Q: What does r2SCAN give for the scheelite-type thorium germanate (001) surface?
A: The surface energy per unit area is 1.08 J m-2.

Q: What does r2SCAN give for the (021) surface of Hf3SnO8 (P2)?
A: The surface energy per unit area is 1.61 J m-2.

Q: What does r2SCAN give for the (10-11) facet of Ti2Mn3Ge (titanium manganese germanide) (P63/mmc)?
A: The surface energy per unit area is 1.99 J m-2.

Q: What does LDA give for the intermetallic ZrIn2Al (100) surface (I4/mmm) (slab thickness = 8.2 Å) (remark: doubtful: it includes the strain energy of another functional's geometry)?
A: The surface energy per unit area is 1.61 J m-2.

Q: What does LDA give for the intermetallic MgSc5Ir4 (110) surface (P4/mmm) (slab thickness = 8.9 Å) (remark: doubtful: it includes the strain energy of another functional's geometry)?
A: The surface energy per unit area is 1.95 J m-2.

Task: estimate the PET-OMat-S (machine-learned potential) result for the (010) surface of PdNi2Ge2 (Pm) (9.2 Å film).
Answer: surface energy per unit area 1.26 J m-2

Task: estimate the r2SCAN+D4 result for the P4Se5 (211) surface (Pna21).
Answer: surface energy per unit area 0.17 J m-2

Task: estimate the PBEsol result for the (211) surface of VFe (I4/mcm) (remark: perhaps lowered by a distortion).
Answer: surface energy per unit area 2.62 J m-2

Q: What does r2SCAN give for the intermetallic MnOs (211) surface (Pm-3m)?
A: The surface energy per unit area is 3.04 J m-2.

Q: What does r2SCAN give for the (11-20) surface of MgTi2O4 (R3m)?
A: The surface energy per unit area is 1.58 J m-2.

Q: What does r2SCAN give for the (01-12) facet of V3N2 (vanadium nitride) (R-3c)?
A: The surface energy per unit area is 2.30 J m-2.

Task: estimate the r2SCAN result for the (10-13) facet of TlSc4S3 (thallium scandium sulfide) (P63/mmc).
Answer: surface energy per unit area 1.00 J m-2

Q: What does r2SCAN+SOC give for the intermetallic AgInSn3 (001) surface (C2/m) (slab thickness = 17.4 Å) (remark: doubtful: it includes the strain energy of another functional's geometry)?
A: The surface energy per unit area is 0.48 J m-2.

Q: What does r2SCAN give for the kagome Fe3Sn2 (10-11) surface?
A: The surface energy per unit area is 1.06 J m-2.

Task: estimate the r2SCAN+SOC result for the (10-10) surface of Ba2LaAg6 (P6/mmm) (14.4 Å film) (remark: doubtful: it includes the strain energy of another functional's geometry).
Answer: surface energy per unit area 0.71 J m-2

Task: estimate the PBEsol result for the intermetallic HfZn (210) surface (Pm-3m).
Answer: surface energy per unit area 2.14 J m-2